compound  space group  method  remark  result
CsCl-type MgRh  Pm-3m  DFT (PBEsol)  -  conventional cell volume 29.29 Å³; number of atoms in the cell 2; volume per atom 14.64 Å³
PtCd2  P4/mmm  r2SCAN meta-GGA  -  conventional cell volume (3 atoms) 64.80 Å³
Co₄MoTi  F4̄3m, cubic  PET-OMat-S (machine-learned potential)  -  conventional cell volume (24 atoms) 289.5 Å³; volume per atom 12.06 Å³
Hf2ZrMoSe8  C2/m  rVV10  not the ground state  conventional cell volume 596.5 Å³; number of atoms in the cell 24; volume per atom 24.85 Å³
BeLiAs  P4/nmm, tetragonal  DFT (PBEsol)  -  conventional cell volume 84.85 Å³; number of formula units Z 2
Al₅InAs₃P₃  P3m1, trigonal  r2SCAN meta-GGA  -  conventional cell volume 269.7 Å³; number of atoms in the cell 12; volume per atom 22.48 Å³
In4GaAs5  I-4  r2SCAN meta-GGA  -  conventional cell volume (20 atoms) 544.7 Å³
V₆CO₂  P3̄1m, trigonal  DFT (PBEsol)  -  conventional cell volume (Z = 1) 93.73 Å³
Zn3Al2O6  R3m  PET-OMat-S (machine-learned potential)  -  conventional cell volume (hexagonal axes, 33 atoms) 358.5 Å³; volume per atom 10.86 Å³
Mo₂CuTmO₈  C2/c, monoclinic  r2SCAN meta-GGA  -  conventional cell volume (Z = 4) 542.9 Å³; volume per atom 11.31 Å³
In₃Zn₃Ir₄  P2/m, monoclinic  DFT-LDA  -  conventional cell volume 170.8 Å³; number of atoms in the cell 10
SbGa₃P₃As  R3m, rhombohedral  DFT-LDA  -  conventional cell volume (hexagonal axes, 24 atoms) 538.3 Å³
Cs3RbPd2Se4  Cm  r2SCAN meta-GGA  -  conventional cell volume 639.7 Å³; number of atoms in the cell 20
SiS₂  P2₁/c, monoclinic  revPBE+D3(BJ)  -  conventional cell volume (12 atoms) 251.1 Å³
Bi₂Cd₃ZnNa₂K₂Sb₂  Cm, monoclinic  r2SCAN meta-GGA  -  conventional cell volume 731.4 Å³; number of formula units Z 2; volume per atom 30.48 Å³
CuHgSe₂  P3m1, trigonal  r2SCAN meta-GGA  -  conventional cell volume 194.4 Å³; number of formula units Z 2
CsMgAs  P4/nmm  r2SCAN meta-GGA  -  conventional cell volume 186.3 Å³; number of atoms in the cell 6
Ni3Si  Fm-3m  r2SCAN meta-GGA  -  conventional cell volume 167.6 Å³; number of atoms in the cell 16
Ga₅InPSb₅  P3m1, trigonal  r2SCANh+SOC  -  conventional cell volume 337.7 Å³; number of atoms in the cell 12; volume per atom 28.15 Å³
AlSb  F-43m  DFT (PBE)  -  conventional cell volume (Z = 4) 242.1 Å³; volume per atom 30.26 Å³
Cu₃Nb  I4/mmm, tetragonal  optB88-vdW  -  conventional cell volume (8 atoms) 110.0 Å³
Zn₃Cd₂MgO₆  Pm, monoclinic  DFT (PBE)  -  conventional cell volume 140.5 Å³; number of formula units Z 1
InRh₂Nb₂  I4/mmm, tetragonal  optPBE-vdW  -  conventional cell volume 173.3 Å³; number of formula units Z 2
AlTiO₃  Pnma, orthorhombic  DFT (PBEsol)  -  conventional cell volume (Z = 4) 179.3 Å³
Sn2SbCl  P-6m2  PET-OMAD-S (machine-learned potential)  -  conventional cell volume 117.8 Å³; number of formula units Z 1; volume per atom 29.44 Å³
MnHfSi  Pnma, orthorhombic  SCAN  -  conventional cell volume (Z = 4) 184.3 Å³; volume per atom 15.36 Å³
Ta₃Ti₃C₄Si₂  P3m1, trigonal  DFT (PBEsol)  -  conventional cell volume 146.5 Å³; number of formula units Z 1
HgRb₄P₂  R3̄m, rhombohedral  PBEsol+D3(BJ)  -  conventional cell volume (hexagonal axes, 21 atoms) 757.2 Å³
Cr₂F₅  C2/m, monoclinic  r2SCAN+U  -  conventional cell volume 398.7 Å³; number of formula units Z 4; volume per atom 14.24 Å³
Zn₇CdS₆Se₂  P3m1, trigonal  r2SCAN meta-GGA  -  conventional cell volume 336.5 Å³; number of formula units Z 1
marcasite LiO₂  -  DFT (PBE)  -  conventional cell volume 53.45 Å³; number of atoms in the cell 6
AgYTe2  P-421m  DFT (PBE)  -  conventional cell volume (8 atoms) 239.7 Å³